## Li5OBr3 in Immm
r²SCAN results
calculated band gap volume deformation potential: -3.75 eV
band gap pressure coefficient: 114.3 meV per GPa
calculated volume deformation potential of the minimum direct band gap: -3.64 eV